{"compound": "KTlPbS2", "space_group": "C2/m, monoclinic", "method": "r2SCAN+rVV10 shifted to the HSE06 gap", "long-wavelength limit of the optical refractive index n∞": 2.65, "electronic part of the relative permittivity (εel)": 7.02, "refractive index at 589 nm": 3.12, "optical birefringence (λ → ∞)": 0.120, "double refraction for 589 nm light": 0.155, "energy at which direct absorption first reaches 1 per micrometre [eV]": 1.81}
{"compound": "RbK2CoO4", "space_group": "I-42m, tetragonal", "method": "r2SCAN+U shifted to the HSE06 gap", "long-wavelength limit of the optical refractive index n∞": 1.91, "electronic part of the relative permittivity (εel)": 3.64, "refractive index at 589 nm": 2.14, "optical birefringence (λ → ∞)": 0.241, "double refraction for 589 nm light": 0.395, "energy at which direct absorption first reaches 1 per micrometre [eV]": 2.40}